At the DFT-r2SCAN level, melt-quenched amorphous molybdenum-nickel-niobium (56 at.% Mo, 32 at.% Ni and 12 at.% Nb) (remark: a learned potential made the glass; not converged) shows an absolute thermoelectric power at 300 K of 1.5 μV/K.